- rhombohedral Cr3Ga2V3 (R32): r2SCAN with spin–orbit coupling magnetocrystalline anisotropy energy per unit volume 0.25 MJ/m³, magnetic anisotropy energy (MAE) 0.029 meV per magnetic atom, spin-only magnetisation 0.16 T
- Ag2InAuSn2 (P-4m2): SevenNet-l3i5 (machine-learned potential) (remark: doubtful: it relaxed to a cell whose proportions differ from the given one's by over 8%) formation enthalpy 0.02 eV atom⁻¹